Computed values

With GFN1-xTB (tight binding), we obtain for MoNbS₃Se in P3m1, No. 156 a volume of the unit cell of 103.8 Å³ and a number of atoms in the cell of 6.
Calculations on TiZrHfN₃ in I4mm, No. 107 with r²SCAN yield a volume of the unit cell of 134.3 Å³ and a number of formula units Z of 2.